DFT results

| formula | space group | system | method | result |
|---|---|---|---|---|
| tetragonal Ta2Ru4ZnSn | P4/mmm | element: Sn | harmonic phonons in HSE06 (as a correction to r2SCAN's) | upper edge divided by lower edge of the lowest-frequency gap in the HSE06 phonon spectrum (set to 1 without a gap) 1; E_ZPE from HSE06 phonons 33.8 meV per atom; S_vib (298 K, HSE06) 241.6 J/(mol K); heat capacity at 298 K in the harmonic approximation (HSE06) 186.4 J/(mol K); tin phonon band centre (HSE06 hybrid functional) 182 cm⁻¹; HSE06-calculated mean force constant of the tin sublattice 253 N/m |
| monoclinic VP2O6 | C2/c | element: V | harmonic phonons in HSE06 (as a correction to r2SCAN's, with PBEsol+U's Born charges) | upper edge divided by lower edge of the lowest-frequency gap in the HSE06 phonon spectrum (set to 1 without a gap) 1.13; E_ZPE from HSE06 phonons 99.9 meV per atom; S_vib (298 K, HSE06) 129.6 J/(mol K); heat capacity at 298 K in the harmonic approximation (HSE06) 139.5 J/(mol K); vanadium phonon band centre (HSE06 hybrid functional) 251 cm⁻¹; HSE06-calculated mean force constant of the vanadium sublattice 222 N/m |
| monoclinic Ca2GeVO6 | P2_1/c | element: V | harmonic phonons in HSE06 (with PBEsol+U's Born charges) | upper edge divided by lower edge of the lowest-frequency gap in the HSE06 phonon spectrum (set to 1 without a gap) 1.14; E_ZPE from HSE06 phonons 67.4 meV per atom; S_vib (298 K, HSE06) 178 J/(mol K); heat capacity at 298 K in the harmonic approximation (HSE06) 191 J/(mol K); vanadium phonon band centre (HSE06 hybrid functional) 319 cm⁻¹; HSE06-calculated mean force constant of the vanadium sublattice 365 N/m |
| monoclinic ZrSnO4 | P2/c | element: Zr | harmonic phonons in HSE06 (as a correction to r2SCAN's) | upper edge divided by lower edge of the lowest-frequency gap in the HSE06 phonon spectrum (set to 1 without a gap) 1; E_ZPE from HSE06 phonons 69.6 meV per atom; S_vib (298 K, HSE06) 106.2 J/(mol K); heat capacity at 298 K in the harmonic approximation (HSE06) 112.2 J/(mol K); zirconium phonon band centre (HSE06 hybrid functional) 223 cm⁻¹; HSE06-calculated mean force constant of the zirconium sublattice 344 N/m |